DFT results

Q: What does r²SCAN give for Hg2Tl (P6_222)?
A: The unit cell volume (Z = 3) is 249.7 Å³.

Q: What does r²SCAN give for Co4Ru5 (I4/mmm)?
A: The unit cell volume (18 atoms) is 217.8 Å³ and the volume per atom is 12.10 Å³.

Q: What does r²SCAN give for Cu6MnHfSb6F42 (R-3)?
A: The unit cell volume (hexagonal axes, 168 atoms) is 2555 Å³.

Q: What does r²SCAN give for KBaVO4 (Pnma)?
A: The unit cell volume (28 atoms) is 475.2 Å³.

Q: What does PBEsol give for Rh3ZnGa2 (P4/mmm)?
A: The unit cell volume (6 atoms) is 79.65 Å³.

Task: estimate the rigid-ion Morse (force field) result for rock salt SrO (Fm-3m).
Answer: unit cell volume 136.2 Å³, number of atoms in the cell 8 and volume per atom 17.03 Å³

Q: What does rSCAN give for Ti2MoRu (Fm-3m)?
A: The unit cell volume is 239.3 Å³ and the number of formula units Z is 4.

Task: estimate the PBEsol result for Y2Sc3N5 (C2/m).
Answer: unit cell volume 249.0 Å³ and number of formula units Z 2